Computed values

Q: What does DFT-r2SCAN give for tetragonal Pt₄GeSi in P4/mmm, #123?
A: The volume of the unit cell is 96.24 Å³ and the number of formula units Z is 1.

Task: estimate the DFT-PBEsol result for trigonal AuInSb in P3m1, #156.
Answer: conventional cell volume (3 atoms) 72.30 Å³